First-principles data

formula & symmetry & method & result \\
\hline
La4MgCo & C2/c, #15 & DFT (r2SCAN) & cell volume V (Z = 4) 740.9 Å³ \\
Cd2SSe & R3m, #160 & Stillinger-Weber (force field) & cell volume V (hexagonal axes) 314.8 Å³; number of formula units Z 3 \\
MoTi7N8 & P2/m & GFN1-xTB (tight binding) & cell volume V 147.7 Å³; number of atoms in the cell 16; volume per atom 9.233 Å³ \\
BaCa2MgSi2O8 & P-3, #147 & DFT (r2SCAN) & cell volume V (14 atoms) 173.3 Å³; volume per atom 12.38 Å³ \\
CsOH·4H2O & P1, #1 & r²SCAN+rVV10 & cell volume V 139.7 Å³; number of formula units Z 1; volume per atom 9.310 Å³ \\
TaPd7 & Fm-3m, #225 & DFT (r2SCAN) & cell volume V 484.1 Å³; number of formula units Z 4 \\
C13H17NO3 & P-1, #2 & r²SCAN+rVV10 & cell volume V 576.6 Å³; number of formula units Z 2; volume per atom 8.480 Å³ \\
Cu4MgSn & C2/m & DFT (PBEsol) & cell volume V (12 atoms) 170.4 Å³ \\
SrMg2Y & Fm-3m, #225 & DFT (r2SCAN) & cell volume V 508.5 Å³; number of formula units Z 4 \\
SrAs3 & C2/m, #12 & r²SCAN+rVV10 & cell volume V (Z = 4) 399.8 Å³ \\
Pd2Ga3 & P-3m1, #164 & rVV10 & cell volume V 87.30 Å³; number of atoms in the cell 5 \\
RePtAg & R-3m & DFT (r2SCAN) & cell volume V (hexagonal axes) 280.3 Å³; number of atoms in the cell 18 \\
Zr2Ni2Sn & P4/mbm & DFT (r2SCAN) & cell volume V 170.8 Å³; number of formula units Z 2 \\
CaHg2 & Imma, #74 & PET-OMat-S (machine-learned potential) & cell volume V (12 atoms) 318.4 Å³ \\
Mg7Ga & Fm-3m, #225 & DFT (r2SCAN) & cell volume V (Z = 4) 689.8 Å³; volume per atom 21.56 Å³ \\
CoNiW2P4 & P-3m1, #164 & rev-vdW-DF2 & cell volume V 106.6 Å³; number of formula units Z 1; volume per atom 13.32 Å³ \\
cubic MnV2O4 & - & BLYP & cell volume V 630.0 Å³; number of formula units Z 8; volume per atom 11.25 Å³ \\
PdP2 & Pa-3, #205 & DFT (r2SCAN) & cell volume V (Z = 4) 188.8 Å³ \\
Ca2MnPd4Ge3 & P-4m2, #115 & DFT (r2SCAN) & cell volume V (Z = 1) 187.5 Å³; volume per atom 18.75 Å³ \\
Ta2IrAl3 & R-3m & DFT (r2SCAN) & cell volume V (hexagonal axes, Z = 3) 275.0 Å³ \\
SrPtTe & P213 & DFT (r2SCAN) & cell volume V 336.8 Å³; number of atoms in the cell 12; volume per atom 28.07 Å³ \\
Lu2Zr2Ag & I4/mmm, #139 & hybrid DFT (HSE06) & cell volume V (10 atoms) 242.6 Å³; volume per atom 24.26 Å³ \\
LiInO2 & P4/mmm, #123 & DFT (PBE) & cell volume V 42.49 Å³; number of formula units Z 1 \\
pyrochlore Ho2V2O7 & - & r²SCAN+U & cell volume V (88 atoms) 988.2 Å³; volume per atom 11.23 Å³ \\